We ran DFT-HSE06 on CaLaB₅O₁₀ (P2₁/c, #14) and found that its theoretical direct gap Eg^dir is 7.31 eV and its theoretical band gap including spin-orbit coupling is 7.24 eV.
We ran r²SCAN+rVV10 with HSE06 band edges on Fm-3m Na2O(110) on Fm-3m BaO(100), fit 2 and found that its VBM of Na₂O relative to BaO is -0.288 eV and its CBM of Na₂O relative to BaO is 0.0776 eV.
When Rb₂AsOF₅ (I4mm, #107) ((110) biaxial strain, ε = +0.5%) is calculated with DFT-PBEsol, the static relative permittivity is 5.8.
When holes in CdAl4P4Se (R3m) is calculated with HSE06 with spin–orbit coupling, the largest ratio of power factor to scattering time at 300 K with a thermopower of at least 100 μV/K in magnitude is 2.7 ×10¹⁰ W/(m K² s) and the largest ratio of power factor to scattering time at 600 K with a thermopower of at least 100 μV/K in magnitude is 12 ×10¹⁰ W/(m K² s).
When Cs₂PtC₂ (P3̄m1, #164) (temp. 300 K) is calculated with DFT-r2SCAN, the median group speed of heat-carrying modes in the direction of poorest heat conduction is 0.98 km/s and the median heat-carrier lifetime in the least thermally conductive direction is 6.6 ps.
We ran DFT-HSE06 on V_{Ta} in Zn₂TaN₃ (Cmc2₁, #36) (remark: further charges may be stable) and found that its (+1/0) CTL above the VBM is 2.33 eV, its (+1/0) CTL below the CBM is 1.17 eV, its (0/−1) CTL above the VBM is 2.68 eV, its (0/−1) CTL below the CBM is 0.82 eV, its (−1/−3) CTL above the VBM is 2.91 eV and its (−1/−3) CTL below the CBM is 0.58 eV.
When SrAgTeI (R3̄m, #166) is calculated with r²SCAN+rVV10, the formation energy relative to the convex hull is 21 meV/atom, the crystal binding energy relative to isolated atoms is 3.52 eV atom⁻¹, the calculated density is 5.36 g/cm^3 and the formation energy per atom including spin-orbit coupling is -1.236 eV atom⁻¹.
We ran DFT-r2SCAN on Ba₂Pt₆ZnGe (C2/m, #12) and found that its mean Bader effective charge QB of Ba is 1.37 e, its mean Bader effective charge QB of Pt is -0.62 e, its mean Bader effective charge QB of Zn is 0.44 e and its mean Bader effective charge QB of Ge is 0.54 e.
When HfTiS2Se2 (P3m1) is calculated with DFT (LDA), the theoretical VBM–CBM gap is 0.00 eV.
When La₂Pd₂Ga₃ (C2/m, #12) is calculated with DFT-r2SCAN, the elastic stiffness C11 is 110 GPa, the elastic stiffness C12 is 76.3 GPa, the elastic stiffness C13 is 58.5 GPa, the elastic stiffness C22 is 146 GPa, the elastic stiffness C23 is 74.0 GPa and the elastic stiffness C33 is 108 GPa.
We ran DFT-HSE06 on MgSnFeF₆(100) surface (C2, #5) (5.3 Å thick) and found that its magnetic moment is 0.44 Bohr magnetons per atom.
We ran DFT-r2SCAN on CoRu (Pmma, #51) and found that its rms displacement of Co along the a axis at 298 K is 0.063 angstrom, its u_rms(Co) along b at 298 K is 0.068 angstrom, its Co c-axis RMS displacement at 298 K is 0.060 angstrom, its rms displacement of Ru along the a axis at 298 K is 0.057 angstrom, its u_rms(Ru) along b at 298 K is 0.054 angstrom and its Ru c-axis RMS displacement at 298 K is 0.057 angstrom.